ordered BaMg2In1.5Al0.5 (P-4m2, tetragonal) / r2SCAN / interband contribution to ε2 at 0.5 eV: 51 / interband contribution to ε2 at 0.75 eV: 30 / interband contribution to ε2 at 1 eV: 26 / interband contribution to ε2 at 1.25 eV: 14 / interband contribution to ε2 at 1.5 eV: 9.8 / interband contribution to ε2 at 2 eV: 14
intermetallic ScMg2Zr2 (I4/mmm, tetragonal) / r2SCAN / Sc 3d partial density of states at the Fermi level per eV per Sc atom: 0.75 / Zr 4d partial density of states at the Fermi level per eV per Zr atom: 1.48
CsRb2InBr4 (P2/m), +1.2% uniaxial strain along [010] / PBEsol / mean electronic dielectric constant ε∞: 3.161 / isotropically averaged refractive index n(λ → ∞): 1.778
Na3AsS3 (P2_13, cubic), interstitial S (S_i), at the allowed chemical potentials that minimize its formation energy / r²SCAN with HSE06 band edges (remark: further charges may be stable) / E_form (EF at midgap): 0.90 eV